Calculated properties

| crystal | symmetry | method | remark | result |
|---|---|---|---|---|
| NaLiSr2As2 | Ibam | r²SCAN | - | conventional cell volume 611.8 Å³; number of formula units Z 4 |
| Rb2AuAs | Cmcm | r²SCAN+rVV10 | - | unit cell volume 508.6 Å³; number of formula units Z 4 |
| KNp2Te6 | Immm | SevenNet-l3i5 (machine-learned potential) | - | unit cell volume 613.7 Å³; number of formula units Z 2 |
| Cd2GaBi5 | Cm | GGA-PBEsol | - | volume of the conventional unit cell (16 atoms) 457.6 Å³; volume per atom 28.60 Å³ |
| Na2PuGeSe4 | P2/m | r²SCAN+rVV10 | - | cell volume V (8 atoms) 197.7 Å³ |
| Ir4In3Pb3 | P2/m | GGA-PBEsol | - | unit cell volume 204.1 Å³; number of formula units Z 1 |
| Mn4GaC2As | P-6m2 | GGA-PBEsol | - | unit-cell volume (Z = 1) 85.54 Å³ |
| In2AlAs2Sb | Imm2 | rVV10 | - | volume of the unit cell (12 atoms) 362.3 Å³; volume per atom 30.19 Å³ |
| ordered Ge0.375Si0.625 | Amm2 | GGA-PBEsol | - | unit cell volume (16 atoms) 337.6 Å³ |
| Ba3SiSe | P3m1 | GGA-PBE | doubtful | volume of the unit cell 199.4 Å³; number of atoms in the cell 5 |
| Bi2SnO5 | Cmc2_1 | r²SCAN | - | volume of the unit cell 508.8 Å³; number of formula units Z 4; volume per atom 15.90 Å³ |
| In5N2P2Sb | R3m | HSE | - | volume of the unit cell (hexagonal axes) 684.2 Å³; number of formula units Z 3 |
| Ti4Ag4Cu4AlGa3 | P-43m | GGA-PBEsol | - | volume of the conventional unit cell 234.4 Å³; number of formula units Z 1 |
| K3Nb2AsSe11 | Cc | GGA-PBE | - | unit-cell volume 2037 Å³; number of atoms in the cell 68 |
| Li2O | Fm-3m | HSE | - | unit cell volume (Z = 4) 95.20 Å³ |
| Sr3LaPt8 | R3m | r²SCAN | - | unit-cell volume (hexagonal axes) 717.1 Å³; number of formula units Z 3 |
| ZrRh2Au | P4/mmm | r²SCAN | - | cell volume V 63.92 Å³; number of formula units Z 1; volume per atom 15.98 Å³ |
| Rh2VO6 | P42/mnm | r²SCAN | - | unit cell volume (18 atoms) 182.9 Å³; volume per atom 10.16 Å³ |
| Ta4GaC3 | P3m1 | r²SCAN | - | conventional cell volume (Z = 1) 101.5 Å³ |
| Zr3Pt2Si4 | C2/m | r²SCAN | - | volume of the conventional unit cell (Z = 2) 301.3 Å³ |
| SrLaFeO4 | Cmcm | PET-OMat-S (machine-learned potential) | - | cell volume V 391.6 Å³; number of atoms in the cell 28 |
| Zr3TiN4 | P4/mmm | DFT-LDA | - | volume of the conventional unit cell 88.23 Å³; number of formula units Z 1; volume per atom 11.03 Å³ |
| RuO2 | C2/m | MACE-MPA-0 (machine-learned potential) | - | volume of the unit cell (Z = 6) 209.6 Å³ |
| Mg3GeN | Pm-3m | r²SCAN | - | volume of the conventional unit cell (Z = 1) 76.10 Å³ |
| Ag4IrCu | I422 | GGA-PBEsol | - | conventional cell volume 196.4 Å³; number of atoms in the cell 12; volume per atom 16.36 Å³ |
| KBi2CuS4 | Cm | r²SCAN+rVV10 | - | unit cell volume (Z = 2) 392.3 Å³ |
| TiWAl | I4mm | optB88-vdW | - | unit cell volume (Z = 2) 95.45 Å³ |
| Th2In | I4/mcm | r²SCAN | - | unit cell volume 369.7 Å³; number of formula units Z 4 |
| cubic BaMoO3 | - | CHGNet 0.3.0 (machine-learned potential) | - | cell volume V (Z = 1) 71.74 Å³ |
| SrAu2 | P6/mmm | r²SCAN | - | unit cell volume 76.35 Å³; number of formula units Z 1; volume per atom 25.45 Å³ |
| LiNb3O8 | Cmcm | r²SCAN | - | conventional cell volume 694.6 Å³; number of atoms in the cell 48 |
| La3NbS5 | C2/m | r²SCAN+rVV10 | - | cell volume (36 atoms) 857.5 Å³ |